[r²SCAN] tetragonal cesium indium fluoride (Cs3InF6) (I4/mmm): volume of the conventional unit cell (Z = 2) = 468.5 Å³
[r2SCAN+rVV10] orthorhombic Sc3Sb2Te (Immm): volume of the conventional unit cell = 301.9 Å³, number of formula units Z = 2
[GFN1-xTB (tight binding)] trigonal indium gallium nitride (InGaN2) (P3m1): volume of the conventional unit cell = 59.91 Å³, number of formula units Z = 1, volume per atom = 14.98 Å³
[GGA-PBEsol] tetragonal BTaO4 (I41/amd): volume of the conventional unit cell = 211.9 Å³, number of formula units Z = 4, volume per atom = 8.830 Å³